Calculated properties

According to r2SCAN+D3(BJ)-ATM, tetragonal Al₃ScAs₄S₁₆ in I-4 has a cell volume V of 1158 Å³ and a number of formula units Z of 2.

At the BLYP level, 7M weberite Ta₂Ca₂O₇ shows a unit-cell volume (308 atoms) of 4189 Å³ and a volume per atom of 13.60 Å³.